[DFT-r2SCAN] Ti₂Co₃ [No. 139]: net moment per formula unit = 3.1 μB
[r2SCAN+rVV10] La₆Co₂Ir [No. 162]: net moment per formula unit = 0.51 μB
[DFT-r2SCAN] Li₂RhCu [No. 166] (remark: the magnetic order is undecided): net moment per formula unit = 0.00 μB
[DFT-HSE06] CoN [Fm-3m]: net moment per formula unit = 0.01 μB